First-principles data

| Compound | Symmetry | System | Method | Remark | Result |
|---|---|---|---|---|---|
| trigonal As6Ca10O24Se | P-3 | at 300 K | DFT-r2SCAN | - | median mean free path of heat-carrying phonons 5.8 nm; v_median of heat-carrying phonons 2.4 km/s; median relaxation time of heat-carrying phonons 2.2 ps |
| tetragonal BaCa2NiSr | P4/mmm | - | DFT-r2SCAN | - | ρλ figure of merit along the worst transport axis 34.1 ×10⁻¹⁶ Ω m²; current spin polarisation P -3 % |
| amorphous In46Ga27Zn27 oxide | - | - | r²SCAN+rVV10 | a learned potential made the glass | mean Born charge of Ga 2.93 e; mean Born charge of In 3.21 e; mean Born charge of O -2.09 e; mean Born charge of Zn 2.16 e |
| orthorhombic NiPd2 | Pnma | - | r²SCAN+SOC | - | μ_orb of Ni (spins ∥ b) 0.075 μ_B; orbital contribution to the Ni magnetic moment with spins oriented along the c axis 0.069 μ_B |
| monoclinic Ba2N2Te | C2/c | - | r²SCAN+rVV10 | - | energy above the ground-state hull 78 meV/atom; atomisation energy per atom 4.53 eV/atom; mass density 5.11 g/cm³; heat of formation with spin-orbit effects included -1.220 eV/atom |
| orthorhombic Bi2CoO8Pt | Cmmm | - | r²SCAN+U | - | largest sphere-integrated spin magnetic moment 2.50 μ_B |
| monoclinic C17H18O2 | P2_1 | - | r²SCAN+rVV10 | - | elastic constant C46 2.1 GPa |
| (110) tetragonal AuIrTi4 surface | P4/mmm | 8.6 Å film | r²SCAN+SOC | doubtful: it includes the strain energy of another functional's geometry | surface formation energy 2.12 J/m² |
| amorphous Sn75Al17In8 oxide | - | - | r²SCAN+rVV10 | a learned potential made the glass | Cahill–Pohl κ_min at 300 K 1.0 W/m-K; Cahill-Pohl minimum thermal conductivity at high temperature 1.2 W/m-K; compressional wave velocity 5.49 km/s; shear wave speed 2.87 km/s |
| monoclinic N5O2Zr5 | C2/m | - | DFT-r2SCAN | - | luminous transmittance of a 10 nm thick film 71 %; width of the hyperbolic frequency range 0.84 eV; average interband ε₂ between 800 and 2500 nm 2.3 |
| Cu2HgSnSe3S | Cm | - | DFT-r2SCAN | - | Cu-projected mean phonon frequency 112 cm⁻¹; Hg-projected mean phonon frequency 58 cm⁻¹; Sn-projected mean phonon frequency 136 cm⁻¹; Se-projected mean phonon frequency 150 cm⁻¹; S-projected mean phonon frequency 250 cm⁻¹ |
| amorphous Si76Ca24 oxynitride with 52% N | - | - | r²SCAN+rVV10 | a learned potential made the glass; this method failed its lab check; its conductivities tend to be low | κAF at 600 K 1.25 W/m-K |
| rocksaline MgMoN2 | - | - | r²SCAN+SOC | The undoped crystal's own electrons and holes change the coefficient by 10 μV/K or more up to 10¹⁸ per cm³ at 900 K, and the second set's often at heavier doping and lower temperature too. Those values hang on the gap, and on giving electrons and holes the same relaxation time. r2SCAN usually makes a gap too narrow. HSE06 gives these bands a gap of 1.24 eV | S (undoped, τ ∝ 1/DOS, 600 K) 637 μV/K; S (undoped, τ ∝ 1/DOS, 900 K) 434 μV/K |
| Dy2O3(110) (Ia-3) deposited on HfO2(100) (P4_2/nmc) | - | - | r²SCAN+rVV10 with HSE06 band edges | 4f levels left out | hole barrier from Dy2O3 into HfO2 -0.101 eV; electron barrier from HfO2 into Dy2O3 -0.914 eV |
| trigonal Nb2O7Tl4 | P-3m1 | - | r²SCAN+rVV10 | - | O 2p orbital occupancy per atom 4.8; band center ε_2p − E_VBM of occupied O states -2.68 eV |
| tetragonal Ca2F8Zr | I-42m | - | DFT-r2SCAN | signs depend on the cell's orientation | Pockels coefficient r41 0.80 pm/V; Pockels coefficient r63 0.77 pm/V |
| monoclinic Ga4GeS7 | Pc | - | DFT-r2SCAN | - | ν of the strongest IR band 329 cm⁻¹; integrated intensity of the strongest infrared absorption band 450 km/mol; total infrared absorption intensity 3746 km/mol; highest polar LO phonon frequency 415 cm⁻¹ |
| orthorhombic AlCuZr | Imma | on the lattice of TiCuAl | DFT-r2SCAN | - | spin polarisation near the Fermi level -9.70 % |
| LaY7O12 | C2/c | N on O's site, site 8f at 0.11 0.13 0.76 | r²SCAN with HSE06 band edges | - | (3+/2+) level relative to the valence band maximum 1.19 eV; (3+/2+) level's depth below the conduction band minimum 4.38 eV; acceptor ionization energy (0/-) 2.42 eV; (0/-) level's depth below the conduction band minimum 3.15 eV |
| orthorhombic Ir2ScZr2 | Cmcm | - | DFT-r2SCAN | - | elastic constant C44 71.1 GPa; elastic constant C55 60.5 GPa; elastic constant C66 74.6 GPa |
| tetragonal BeIn2S4 | I-42m | - | DFT-r2SCAN | - | NN Be–S separation 2.12 angstrom; NN In–S separation 2.48 angstrom |
| Pt(100) (Fm-3m) on a MnO(100) (Fm-3m) substrate | - | - | r²SCAN+rVV10 with HSE06 band edges | this method failed a lab check: a barrier's change between two metals on one substrate | n-type SBH 1.21 eV; p-type SBH 1.80 eV |
| orthorhombic Al3Hf2Ir2NiZr | Amm2 | - | DFT-r2SCAN | - | bulk modulus 173 GPa |
| BaxSr1−xO (x = 0.754) | Fm-3m | randomly substituted solid solution | DFT-r2SCAN | - | heat of mixing 17.7 meV/atom; enthalpic interaction parameter 0.191 eV per shared site; mass density 5.78 g/cm³; relative volume of mixing ΔV_mix/V_Vegard 0.2 % |
| orthorhombic NSiTi3 | Cmcm | - | DFT-r2SCAN | - | ε′(633 nm) -0.29; imaginary part of the dielectric constant at a wavelength of 633 nm 18 |
| (100) tetragonal BaGe3Rh surface | I4mm | 11.3 Å film | DFT-r2SCAN | - | density of electronic states g(E) within roughly 0.2 eV on either side of the Fermi level 0.468 states/eV per atom |
| CoMoP2 | P63/mmc | - | HSE12 | doubtful | density of electronic states g(E) within roughly 0.2 eV on either side of the Fermi level 0.344 states/eV per atom |
| monoclinic CuS2Sm | P2_1/c | - | DFT-r2SCAN | - | avg. Bader charge (Sm) 1.93 e; avg. Bader charge (Cu) 0.45 e; avg. Bader charge (S) -1.19 e |
| rhombohedral NiS6Sc6 | R-3 | - | DFT-r2SCAN | the magnetic order is undecided | magnetization M 0.16 Bohr magnetons per atom |
| monoclinic Cl4HV | C2/c | - | r²SCAN+U+rVV10 | - | electron effective mass m* 13.00 m₀ |
| orthorhombic Au2BaS4Sn | C222_1 | V_Au, in the growth that favours it most | r²SCAN+rVV10 with HSE06 band edges | further charges may be stable | ΔEf(q = 0) with the Fermi energy at the VBM 0.73 eV; ΔEf(q = -1) with the Fermi energy at the VBM 1.04 eV |
| cubic Mo3NNiPt | P2_13 | - | DFT-r2SCAN | - | average Bader volume per Mo atom 12.7 Å3; average Bader volume per Ni atom 11.3 Å3; average Bader volume per Pt atom 18.1 Å3; average Bader volume per N atom 8.4 Å3 |